Calculated properties

[PET-OMat-S (machine-learned potential)] Au5Mo (C2/m): unit-cell volume (12 atoms) = 210.6 Å³
[PBE] SrCaZr2O6 (Imm2): unit cell volume = 278.5 Å³, number of formula units Z = 2, volume per atom = 13.92 Å³
[PBEsol] Rb2Ca2SbBi (P4mm): volume of the unit cell = 243.7 Å³, number of atoms in the cell = 6
[PET-MAD-S 1.6 (machine-learned potential)] Ta2Se5 (I4/mmm): volume of the unit cell (14 atoms) = 546.0 Å³
[rVV10] Er2CCl2 (P-3m1): unit-cell volume = 107.7 Å³, number of atoms in the cell = 5
[PBEsol] W3V (Fm-3m): unit cell volume = 239.7 Å³, number of atoms in the cell = 16
[MACE-MPA-0 (machine-learned potential)] Mo3V5 (P4/mmm): unit cell volume = 114.6 Å³, number of atoms in the cell = 8
[PBE+U] Pt3IrGdAs6 (C2/c): unit cell volume (Z = 4) = 873.0 Å³
[MACE-MPA-0 (machine-learned potential)] HFeO2 (Pmn21): conventional cell volume = 70.50 Å³, number of formula units Z = 2
[LDA] B2 CoFe (Pm-3m): unit cell volume (Z = 1) = 21.11 Å³
[r2SCAN] Ag3Sr6N (P21/c): unit cell volume (20 atoms) = 658.8 Å³
[r2SCAN0] galena (PbS): conventional cell volume = 211.3 Å³, number of formula units Z = 4
[r2SCAN+rVV10] ZnTlSbCl6 (P312): cell volume V = 261.6 Å³, number of atoms in the cell = 9, volume per atom = 29.07 Å³
[r2SCAN+rVV10] SnHgCs2O4 (I-4): unit cell volume = 332.8 Å³, number of formula units Z = 2
[r2SCAN+rVV10] Ba3Li16Te11 (P4/mmm): volume of the unit cell = 766.8 Å³, number of formula units Z = 1, volume per atom = 25.56 Å³
[PET-OMAD-S (machine-learned potential)] Zr2N2Te (P-3m1): unit cell volume = 82.01 Å³, number of formula units Z = 1
[rev-vdW-DF2] Bi2In2Sb2S9 (C2/m): cell volume V = 734.3 Å³, number of formula units Z = 2
[MACE-MPA-0 (machine-learned potential)] B2 PdCu (Pm-3m): conventional cell volume = 27.63 Å³, number of atoms in the cell = 2, volume per atom = 13.81 Å³
[MACE-MPA-0 (machine-learned potential)] Hf2In2N (R-3m): unit-cell volume (hexagonal axes, Z = 3) = 277.6 Å³
[r2SCAN] Ga2MoTi5H2 (P4/mmm): unit cell volume (Z = 1) = 130.2 Å³, volume per atom = 13.02 Å³
[PBEsol] RhGe2 (Fm-3m): unit cell volume = 202.3 Å³, number of formula units Z = 4
[r2SCAN+rVV10] Ta5HfSe3 (Pmmn): unit cell volume (18 atoms) = 345.8 Å³
[r2SCAN] Ni2MnLa (Fm-3m): unit-cell volume (16 atoms) = 284.0 Å³
[r2SCAN] MgHfIr2Sb2 (P-4m2): conventional cell volume (6 atoms) = 124.4 Å³
[WC] ZrBaAs2 (P63/mmc): unit-cell volume (8 atoms) = 206.8 Å³, volume per atom = 25.85 Å³
[r2SCAN] Pb2Sc3N2 (P-3m1): unit cell volume = 123.4 Å³, number of formula units Z = 1
[PET-MAD-S 1.6+D3(BJ) (machine-learned potential)] Sb2STe2 (P2/m): volume of the conventional unit cell = 300.1 Å³, number of atoms in the cell = 10
[PBEsol] LaLuSbBi (R3m): cell volume V (hexagonal axes) = 371.8 Å³, number of formula units Z = 3
[r2SCAN] VYB4 (P6/mmm): conventional cell volume (6 atoms) = 57.92 Å³, volume per atom = 9.653 Å³
[PET-OMAD-S (machine-learned potential)] AlZn2Ni3 (P4/mmm): volume of the unit cell = 69.54 Å³, number of formula units Z = 1
[MACE-MPA-0 (machine-learned potential)] TiZrBa2O6 (P4/mmm): cell volume = 142.4 Å³, number of formula units Z = 1
[LDA] HfAlC2 (P4/mmm): unit cell volume = 44.12 Å³, number of formula units Z = 1